Simulation summary

At the DFT-PBEsol level, In3AsSb2 (#8) (+0.8% [010] uniaxial strain) shows a d_max from In to its first coordination shell of 3.721 angstrom.